DFT results

* CoPtPd₂ (space group Pmmm, no. 47): MACE-MPA-0 (machine-learned potential) mean atomic volume 15 Å^3/atom
* K₂AuInCl₆ (space group P1, no. 1): r2SCAN+rVV10 shifted to the HSE06 gap E_onset (direct absorption, α = 1/μm) 4.25 eV, theoretical E_onset − Eg 0.24 eV, E_onset (direct absorption, α = 10/μm) 4.88 eV, α_dir(589 nm) 0.00 per μm, maximum theoretical PV efficiency for a 0.5-micrometer-thick absorber (direct absorption only) 0.0 %
* TiGeAs (space group P4/nmm, no. 129): r2SCAN EFG Vzz (Ti) -0.48 ×10²¹ V/m², Ti-site field-gradient asymmetry parameter 0.00, Ti NQCC (absolute value) 2.89 MHz, highest nuclear quadrupole resonance frequency of titanium 0.620 MHz, EFG Vzz (Ge) -11.5 ×10²¹ V/m², Ge-site field-gradient asymmetry parameter 0.00
* film of Pt(111) on baddeleyite-structured HfO₂(−111): r2SCAN+rVV10 (remark: this method failed a lab check: a work of adhesion's change between two substrates) reversible work per unit area to separate the interface into two free surfaces 1.26 J/m2, work of adhesion Wad (at most 2γ_metal) 1.26 J/m2, angle of contact 114 °
* X2-Lu2SiO5 (space group C2/c): r2SCAN mass-specific heat capacity at 300 K 0.317 J/g·K
* Rb₂Cu₂TiS₄ (space group P4₂/mcm, no. 132), Er dopant on a Cu site: DD-RSH-CAM (remark: 4f levels left out) trap level Et − Ev (+2/0) 1.50 eV, trap depth Ec − Et (+2/0) 2.09 eV
* Ba₃AlSb₃ (space group Cmce, no. 64): r2SCAN+rVV10 formation energy from the elements -1.1 eV per atom
* Ta₂PtSe₂ (space group I4/mmm, no. 139): r2SCAN+rVV10 formation energy from the elements -0.6 eV per atom
* LaSc₂NSe₂ (space group P-3m1, no. 164): HISS lowest q = 0 optical phonon frequency ν_opt (minus sign if imaginary) 98.03 cm⁻¹
* CaLa₂PdPt₂Sn₃ (space group Amm2, no. 38): r2SCAN La NQCC (absolute value) 38.8 MHz, highest nuclear quadrupole resonance frequency of lanthanum 8.20 MHz, EFG Vzz (Pd) 1.08 ×10²¹ V/m², Pd-site field-gradient asymmetry parameter 0.27, Pd NQCC (absolute value) 17.3 MHz
* pyrite-type RhSe2 (space group Pa-3): r2SCAN small-sphere absorption in water over the 400–700 nm range 9.1 μm²/μm³, small-sphere absorption in water over the 700–1350 nm range 11 μm²/μm³
* Sr₆AsP₂N (space group P2₁/c, no. 14): r2SCAN+rVV10 n(As 4s) per atom summed over filled states 1.8, band center ε_4s − E_VBM of occupied As states -8.91 eV, n(As 4p) per atom summed over filled states 4.9, band center ε_4p − E_VBM of occupied As states -0.75 eV, n(P 3p) per atom summed over filled states 4.9, band center ε_3p − E_VBM of occupied P states -1.07 eV
* stannite Cu₂CdSiTe₄ (space group I-42m, no. 121), ε_[100] = -1%, uniaxial: r2SCAN lowest q = 0 optical phonon frequency ν_opt (minus sign if imaginary) 44.31 cm⁻¹
* AgCrZrS₄ (space group Cm, no. 8): HSE06 theoretical band-gap energy 1.5 eV
* TiNbCu₂Ge₄ (space group P4mm, no. 99): r2SCAN interband imaginary permittivity ε″ at 0.5 eV 26, interband imaginary permittivity ε″ at 0.75 eV 32, interband imaginary permittivity ε″ at 1 eV 28, interband imaginary permittivity ε″ at 1.25 eV 29, interband imaginary permittivity ε″ at 1.5 eV 37, interband imaginary permittivity ε″ at 2 eV 26
* AgCuIn₂Se₂Te₂ (space group C2, no. 5), neutral native Se interstitial, 32-site supercell, all Δμ = 0 relative to the elemental phases: r2SCAN formation enthalpy 1.2 eV